Calculated properties

compound	symmetry	theory	remark	result
FeRh₂Sb	No. 139	SevenNet-l3i5 (machine-learned potential)	-	cell volume V (8 atoms) 121.6 Å³; volume per atom 15.20 Å³
SrFeRuO₆	No. 149	PBEsol	doubtful	unit-cell volume (9 atoms) 115.2 Å³; volume per atom 12.80 Å³